Calculated properties

## NbHfBaKO6 (space group F-43m, #216)
MACE-MPA-0 (machine-learned potential) results
unit cell volume (40 atoms): 565.7 Å³

## ScAgSn (space group Pnma)
r2SCAN results
cell volume: 256.9 Å³
number of atoms in the cell: 12

## W6Ti (space group Fmmm, #69)
GFN1-xTB (tight binding) results
volume of the conventional unit cell: 467.0 Å³
number of atoms in the cell: 28

## Fe4CoNi (space group P2/m)
PBEsol results
volume of the unit cell: 66.48 Å³
number of atoms in the cell: 6

## MnTa3O8 (space group Cm, #8)
PET-OMat-S (machine-learned potential) results
remark: not the ground state
unit cell volume: 337.8 Å³
number of formula units Z: 2

## B1 strontium oxide
mBEEF results
unit cell volume: 140.1 Å³
number of formula units Z: 4
volume per atom: 17.51 Å³

## yttrium nitrate (Y(NO3)3) (space group P21/c, #14)
r2SCAN+rVV10 results
unit cell volume (Z = 4): 633.9 Å³

## YInSc2N4 (space group R-3m, #166)
PET-OMat-S+D3(BJ) (machine-learned potential) results
unit cell volume (hexagonal axes): 296.8 Å³
number of formula units Z: 3

## ScTe4 (space group P4/mcc)
r2SCAN+rVV10 results
unit cell volume: 311.9 Å³
number of atoms in the cell: 10

## SnNi2Sc2 (space group P4/mbm, #127)
r2SCAN+rVV10 results
cell volume (Z = 2): 166.5 Å³

## Heusler AlZrNi2
PBE results
unit cell volume: 230.2 Å³
number of atoms in the cell: 16

## lithium monosilicide (LiSi) (space group I41/a, #88)
PBE results
unit cell volume (32 atoms): 501.1 Å³

## PdNi5CoSb (space group I212121, #24)
PBEsol results
unit cell volume: 386.0 Å³
number of formula units Z: 4
volume per atom: 12.06 Å³

## GaHgTe2 (space group R-3m, #166)
PBEsol results
unit cell volume (hexagonal axes, 12 atoms): 308.4 Å³

## PtLaBC (space group P4/nmm, #129)
PBE results
unit cell volume (Z = 2): 122.9 Å³

## Sc3GeS2 (space group P-3m1, #164)
r2SCAN+D3(BJ)-ATM+SOC results
cell volume: 111.9 Å³
number of formula units Z: 1

## Ni2CuAl (space group I4/mmm)
r2SCAN results
volume of the conventional unit cell (Z = 2): 89.76 Å³

## Zr2NS (space group R-3m, #166)
LDA results
volume of the conventional unit cell (hexagonal axes, Z = 3): 173.6 Å³

## zinc metagermanate (ZnGeO3) (space group Ibam, #72)
rigid-ion Morse (force field) results
remark: doubtful: it relaxed to a cell whose proportions differ from the given one's by over 8%
unit-cell volume: 557.5 Å³
number of formula units Z: 8

## W2Mo3 (space group I4/mmm)
PET-OMat-S (machine-learned potential) results
cell volume V: 159.4 Å³
number of atoms in the cell: 10

## zinc-blende lead selenide
GFN1-xTB (tight binding) results
volume of the unit cell (Z = 4): 293.6 Å³

## Ni2NbZrSi4 (space group P4mm, #99)
r2SCAN results
conventional cell volume: 115.6 Å³
number of formula units Z: 1

## hexagonal diamond Sn (space group P63/mmc)
GFN1-xTB (tight binding) results
volume of the conventional unit cell (4 atoms): 138.1 Å³

## RbKH2S2O6 (space group P1)
r2SCAN results
volume of the unit cell: 170.4 Å³
number of atoms in the cell: 12

## MgCdZn2S4 (space group I-42m)
r2SCAN results
unit cell volume: 346.9 Å³
number of formula units Z: 2
volume per atom: 21.68 Å³

## AlZr2 (space group Amm2, #38)
BEEF-vdW results
volume of the conventional unit cell (Z = 4): 254.3 Å³
volume per atom: 21.19 Å³

## Li5Cl4Br (space group R-3m, #166)
PBEsol results
unit-cell volume (hexagonal axes): 508.2 Å³
number of formula units Z: 3
volume per atom: 16.94 Å³

## H4Al2Si2O9 (space group P1, #1)
HSE06+D3 results
cell volume V: 162.8 Å³
number of atoms in the cell: 17
volume per atom: 9.577 Å³

## half-Heusler NiScSb (space group F-43m, #216)
CHGNet 0.3.0 (machine-learned potential) results
conventional cell volume (Z = 4): 230.4 Å³

## Bi17GdAs6Te17S (space group P1, #1)
r2SCAN+rVV10 results
conventional cell volume: 1400 Å³
number of atoms in the cell: 42

## Ga2Ag2MgSr (space group P-3m1, #164)
PBEsol results
unit cell volume: 128.0 Å³
number of formula units Z: 1

## V3Ni2 (space group I4/mmm)
r2SCAN results
conventional cell volume: 119.2 Å³
number of formula units Z: 2
volume per atom: 11.92 Å³